MgZnSe4C4N4 (R3)
functional: r2SCAN, of the electrons alone, at long wavelengths
real part of the refractive index: 1.800
optical anisotropy Δn: 0.294

TaCsF6 (Cmmm)
functional: r2SCAN, of the electrons alone, at long wavelengths
real part of the refractive index: 1.439
optical anisotropy Δn: 0.009